Computed values

At the DFT-r2SCAN level, Sc2Hf3Zr2 in C2/m, No. 12 shows an elastic constant C11 of 147 GPa, an elastic constant C12 of 48.3 GPa, an elastic constant C13 of 65.3 GPa, an elastic constant C22 of 182 GPa, an elastic constant C23 of 38.8 GPa and an elastic constant C33 of 155 GPa.
According to DFT-r2SCAN, the (120) surface plane of Ag2HgSiS4 in Pmn21, No. 31 (Ag-terminated, with S, Hg (out of HgS), S (out of HgS) and S beneath) has a mean of the two principal surface stresses (tension positive) of 0.1 N/m.
At the r2SCAN+U level, CeNiPuO6 in P-31c, No. 163 shows an energy above the convex hull of 164 meV atom⁻¹ and a ρ of 7.45 g/cm3.
At the r2SCAN+rVV10 level, the (01-12) surface of La8Bi4SbTe3 in R-3m (ending in La4Bi2SbTe over La4Bi2Te2) shows a workfunction of 3.19 eV.
According to r2SCAN+rVV10, NH4ScF4 in Pnma, No. 62 has a Vzz at the Sc nucleus of -3.00 ×10²¹ V/m², an EFG asymmetry parameter η at the Sc site of 0.07, a Sc NQCC (absolute value) of 15.9 MHz and a highest nuclear quadrupole resonance frequency of scandium of 3.41 MHz.
According to DFT-r2SCAN, MgAg6Al5 in Cmmm, No. 65 has a width of the hyperbolic region of 0.00 eV and an average interband contribution to Im(ε) in the 800–2500 nm range of 53.
According to DFT-r2SCAN, Hf4ZrSc3Al12 in P1 has a ρ of 5.695 g/cm3, an average nearest-neighbor distance ⟨dNN⟩ of 2.727 Å, a cell parameter a of 5.544 Å, a length of lattice vector b of 7.468 Å, a c-axis lattice parameter of 9.579 Å and an average nearest-neighbor distance around Zr (CN = 13) of 3.104 Å.
According to DFT-r2SCAN, ScNi4Al8 in I4/mmm, No. 139 has a ⟨V_Bader⟩(Sc) of 11.5 Å3, a ⟨V_Bader⟩(Ni) of 21.3 Å3 and a ⟨V_Bader⟩(Al) of 10.3 Å3.
According to TASK, Sr3Mg2Ag2As4 in P-3m1, No. 164 has a calculated minimum direct band gap of 1.034 eV.
At the DFT-r2SCAN level, La3ZrIn12 in P4/mmm, No. 123 shows a L* (CIELAB colour) of 86, a CIE 1976 a* coordinate of -2, a CIELAB b* of 4 and a CIELAB chroma C* of 4.
According to DFT-r2SCAN, Ti3PdPt2In2Al in Amm2, No. 38 has an In NQCC (absolute value) of 153 MHz, a highest nuclear quadrupole resonance frequency of indium of 25.4 MHz, a Vzz at the Al nucleus of 1.55 ×10²¹ V/m², an EFG asymmetry parameter η at the Al site of 0.57, an Al NQCC (absolute value) of 5.48 MHz and a highest nuclear quadrupole resonance frequency of aluminum of 1.56 MHz.
According to r2SCAN with HSE06 band edges, a Fe vacancy in iron disilicide in Cmce, No. 64 (8f (0, 0.19, 0.19), growth conditions giving the lowest defect formation energy) has a defect formation energy of the +1 charge state for EF at the valence band edge of 2.03 eV and a defect formation energy of the 0 charge state for EF at the valence band edge of 2.66 eV.
According to r2SCAN+DMFT at 600 K with a fixed double counting, Mn2FeB2 in P4/mbm, No. 127 has a T_vis of a 10 nm metal film from DMFT of 24 %, a paramagnetic gap from the DMFT optics calculation of 0.0 eV, a conductivity spectral weight from 0 to 0.5 eV in DMFT, normalised to its band-theory value of 86 %, an absorption coefficient at a wavelength of 5000 nm from dynamical mean-field theory of 32.8 per μm, a DMFT reflectance at 5000 nm of 86 % and an α_sol (flat surface, DMFT) of 38.6 %.
At the HSE06 with spin–orbit coupling level, electrons in the conduction band of CaGaTaO5 in C2/c, No. 15 shows a thermoelectric power at 600 K and a carrier density of 1e+18 cm⁻³ of -593 μV K⁻¹, a thermoelectric power at 600 K and a carrier density of 1e+19 cm⁻³ of -397 μV K⁻¹, a thermoelectric power at 600 K and a carrier density of 1e+20 cm⁻³ of -214 μV K⁻¹ and a thermoelectric power at 600 K and a carrier density of 1e+21 cm⁻³ of -105 μV K⁻¹.
According to DFT-r2SCAN, chromium sesquisulfide in P-31c, No. 163 (T = 300 K) has a 50% quantile of the κL-weighted phonon frequency distribution for a 100 nm grain size of 92 cm-1 and a 90% quantile of the κL-weighted phonon frequency distribution for a 100 nm grain size of 175 cm-1.
At the DFT-r2SCAN level, Pd4AgSn in C2/m, No. 12 shows a bulk elastic modulus of 155 GPa.